Calculated properties

Formula & Space group & Method & Plasma frequency along a [eV] & Plasma frequency along b [eV] & Plasma frequency along c [eV] & Highest plasma frequency of any direction [eV] \\
\hline
monoclinic Tl$_5$Hg$_2$Te$_5$ & C2/m, no. 12 & r²SCAN+rVV10 & 2.08 & 2.11 & 2.49 & 2.50 \\